Calculated properties

Task: estimate the r2SCAN meta-GGA result for hexagonal AgAuAl$_2$O$_4$ in P$\bar{6}$m2, #187.
Answer: valence-band hole effective mass within the ab plane 0.50 m_e and effective mass of holes in the c direction 11 m_e